First-principles data

Calculations on Ac3NpO7 in #63 with r²SCAN yield a magnetic moment on the neptunium atom of 1.83 Bohr magnetons.
Calculations on F6KSrV in #163 with r2SCAN+U yield a magnetic moment on the vanadium atom of 1.55 Bohr magnetons.
With r²SCAN, we obtain for AgAlSc in #187 a magnetic moment on the scandium atom of 0.15 Bohr magnetons.
Calculations on C26H36NiO4P2 in #2 with r2SCAN+rVV10 yield a magnetic moment on the nickel atom of 1.53 Bohr magnetons and a magnetic moment on the phosphorus atom of 0.03 Bohr magnetons.
Calculations on GaHfScZn in #99 with r²SCAN yield a magnetic moment on the scandium atom of 0.08 Bohr magnetons.
With r²SCAN, we obtain for Eu2LiN2Rh in #47 a magnetic moment on the europium atom of 6.52 Bohr magnetons and a magnetic moment on the rhodium atom of -0.05 Bohr magnetons.
Calculations on C4H14MnN8O6 in P-1 with r2SCAN+rVV10 yield a magnetic moment on the manganese atom of 4.17 Bohr magnetons.
Calculations on FeLiO14P4V in #1 with r2SCAN+U yield a magnetic moment on the iron atom of 4.07 Bohr magnetons and a magnetic moment on the vanadium atom of 0.82 Bohr magnetons.